When a carbon substitutional on oxygen (C_O) in tritin tetroxide (P4_2/mbc, #135) (site 8h at 0.1 0.62 0) is calculated with r2SCAN with HSE06 band edges (remark: further charges may be stable), the transition level above valence band (-1/-2) is 1.41 eV and the transition level below conduction band (-1/-2) is 0.94 eV.